Crystal; Space group; Method; Result
C10H10F6BrN2P; C2/m, no. 12; rVV10; "unit cell volume 693.8 Å³; number of atoms in the cell 60"
CuIrY2C; P4/mmm, no. 123; r2SCAN+SOC; unit cell volume (Z = 1) 93.75 Å³
Ga16CuPb7Te16Se16; C2, no. 5; DFT-PBEsol; "unit cell volume (Z = 2) 3161 Å³; volume per atom 28.22 Å³"
ZrAl2 (zirconium dialuminide); I4_1/amd, no. 141; DFT-PBEsol; unit cell volume (Z = 8) 424.4 Å³